Simulation summary

| crystal | symmetry | theory | ratio of absorption cross-section to particle volume for a small sphere suspended in water at wavelengths of 400 to 700 nm [μm²/μm³] | ratio of absorption cross-section to particle volume for a small sphere suspended in water at wavelengths of 700 to 1350 nm [μm²/μm³] |
|---|---|---|---|---|
| MgZr5Ni6 | Immm | r2SCAN meta-GGA | 15 | 7.1 |
| Nb$_4$AuC$_2$Sb | P$\bar{6}$m2 | r2SCAN meta-GGA | 13 | 3.9 |
| Ni6Sn2Si | P-62m | r2SCAN meta-GGA | 17 | 3.6 |
| Sm2Ru5Ga9 | I4/mmm | r2SCAN meta-GGA | 13 | 3.6 |
| Y6Pt2Sn | Immm | r2SCAN meta-GGA | 21 | 6.0 |
| HfCuGe | P63/mmc | r2SCAN meta-GGA | 14 | 4.5 |
| Y$_2$NiZnSi$_2$ | Pmm2 | r2SCAN meta-GGA | 24 | 5.4 |
| TaNiIr$_2$ | P4/mmm | r2SCAN meta-GGA | 6.4 | 2.9 |